DFT results

| compound | space group | system | theory | result |
|---|---|---|---|---|
| LaY₂C₆ | C2/m | - | r2SCAN | elastic stiffness constant C44 59.9 GPa; elastic stiffness constant C55 110 GPa; elastic stiffness constant C66 28.2 GPa; elastic stiffness constant C15 -108 GPa; elastic stiffness constant C25 26.2 GPa; elastic stiffness constant C35 -5.1 GPa |
| ZnMn₄O₈ (0001) surface | R3̄m | terminated by a half-occupied layer of Zn over 4 O | r2SCAN | tensile surface stress τ averaged over in-plane directions 0.7 N/m |
| NaLu₂NbO₆ | R3 | - | HSE06 | bulk modulus B0 109 GPa |
| KPb2NpO6 | C2/m | - | r2SCAN | energy above the convex hull 82 meV atom⁻¹; cohesive energy (E_coh) 4.83 eV per atom; calculated density 7.20 g/cm^3; heat of formation with spin-orbit effects included -2.021 eV per atom |